Calculated properties

Task: estimate the LDA result for Pb6S5Se (P-3m1).
Answer: unit-cell volume 298.7 Å³ and number of atoms in the cell 12

Q: What does r²SCAN give for HfGeO₄ (P-4m2, tetragonal)?
A: The unit-cell volume (6 atoms) is 62.79 Å³ and the volume per atom is 10.47 Å³.

Q: What does r²SCAN give for AlZnSbTe (R3m, rhombohedral)?
A: The unit-cell volume (hexagonal axes, 12 atoms) is 348.6 Å³ and the volume per atom is 29.05 Å³.

Task: estimate the r²SCAN+rVV10 result for MgBa₂Li₂Cs₂F₁₀ (I4/mmm, tetragonal).
Answer: unit-cell volume (Z = 2) 518.8 Å³

Q: What does HSE give for scheelite-type VLuO₄ (I4₁/a, tetragonal)?
A: The unit-cell volume is 273.0 Å³ and the number of formula units Z is 4.

Task: estimate the r²SCAN+rVV10 result for TaTl₂KS₄ (Pmn2₁, orthorhombic).
Answer: unit-cell volume 504.5 Å³ and number of formula units Z 2

Task: estimate the HSE result for Ga₃Al₂N₃As₂ (C2, monoclinic).
Answer: unit-cell volume 293.0 Å³ and number of formula units Z 2

Q: What does GGA-PBEsol give for Nb₃Co₂Ge₄ (C2/m, monoclinic)?
A: The unit-cell volume (18 atoms) is 266.3 Å³.

Q: What does r²SCAN+rVV10 give for Nb₂Se₉ (P-1, triclinic)?
A: The unit-cell volume (22 atoms) is 571.1 Å³.

Task: estimate the PET-OMat-S (machine-learned potential) result for GaInCu₂Se₃S (Cm, monoclinic).
Answer: unit-cell volume 367.4 Å³ and number of atoms in the cell 16

Q: What does rVV10 give for Hg₂O (P-1, triclinic)?
A: The unit-cell volume is 121.5 Å³ and the number of atoms in the cell is 6.

Q: What does r²SCANh give for wurtzite-stannite HgCu₂GeS₄ (Pmn2₁, orthorhombic)?
A: The unit-cell volume (Z = 2) is 317.9 Å³.